{"compound": "SnGe3Si6", "space_group": "I-4m2", "system": "Ga substituting for Si (next to 2 Ge and 2 Si), 1 in 30", "method": "r2SCAN+rVV10", "calculated maximum gap around the Fermi energy [eV]": 0.348, "calculated occupied-unoccupied gap [eV]": 0.000}
{"compound": "Ge3Se2Te", "space_group": "P3m1", "system": "S atom occupying a Se lattice site (SSe) (site 2 of 2), 1 in 8", "method": "rVV10", "calculated maximum gap around the Fermi energy [eV]": 0.548, "calculated occupied-unoccupied gap [eV]": 0.548}
{"compound": "spinel Ni2GeO4", "method": "evGW0@r2SCAN", "calculated maximum gap around the Fermi energy [eV]": 3.880, "calculated occupied-unoccupied gap [eV]": 3.880}
{"compound": "CoAg3C6N6", "space_group": "P-31m", "method": "HSE06", "calculated maximum gap around the Fermi energy [eV]": 4.888, "calculated occupied-unoccupied gap [eV]": 4.888}